Within r2SCAN+rVV10, U3AcRb4Te8 in R-3m is found to have a volume magnetization μ_0M of 0.16 T. Within r2SCAN+U, FeMg2Na3O6 in C2/m is found to have a local magnetic moment on Fe of 2.89 μB. hexagonal Mn3Ge in P63/mmc was studied in r2SCAN, where its R at λ = 450 nm equals 47 %, its R at λ = 550 nm equals 49 %, its R at λ = 633 nm equals 51 % and its R at λ = 650 nm equals 52 %. Within r2SCAN with HSE06 band edges, a Sr vacancy in MoMgSr2O6 in I4/m (remark: further charges may be stable) is found to have a (2+/-) thermodynamic transition level above the valence band edge of 0.88 eV, a (2+/-) thermodynamic transition level below the conduction band edge of 2.66 eV, a (-/2-) thermodynamic transition level above the valence band edge of 1.06 eV and a (-/2-) thermodynamic transition level below the conduction band edge of 2.48 eV. ZrLuN2 in R-3m was studied in r2SCAN, where its modulus of rigidity (G) equals 169 GPa and its elastic modulus (E) equals 407 GPa. Within r2SCAN+U shifted to the HSE06 gap, Fe2YBaO5 in P4/mmm is found to have a refractive index in the long-wavelength limit of 2.57, a high-frequency dielectric constant of 6.63, a long-wavelength Δn of 0.927, a double refraction for 589 nm light of 1.312, a photon energy at which the direct absorption coefficient reaches 1 μm⁻¹ of 1.65 eV and a calculated absorption onset energy minus bandgap of 0.03 eV. Within PBEsol+D3, GaSiCN in P3m1 (remark: doubtful: it includes the strain energy of another functional's geometry) is found to have a ΔH_f of -0.58 eV per atom. Within r2SCAN, Pd9SrGe3 in C2/m is found to have an average Bader volume of Sr of 16.7 Å^3, an average Bader volume of Pd of 17.3 Å^3 and an average Bader volume of Ge of 13.6 Å^3. A F-for-Se substitution in AgK2As3Se6 in P21/c (Wyckoff position 4e at (0.09, 0.22, 0.06)) was studied in r2SCAN+rVV10 with HSE06 band edges, where its (+/-) thermodynamic transition level above the valence band edge equals 1.15 eV and its (+/-) thermodynamic transition level below the conduction band edge equals 0.99 eV. Within r2SCAN, an In-for-Sn substitution in WSnO5 in C2 (substituted fraction x = 1/4) is found to have a ΔE_sub of 1.84 eV. A neutral O vacancy in ZrGaAsO6 in P312 (O-rich limit) was studied in HSE06, where its E_form equals 4.06 eV. Within r2SCAN, Mo3BN5 in P63/mmc is found to have a volume per atom of 10.6 A^3/atom.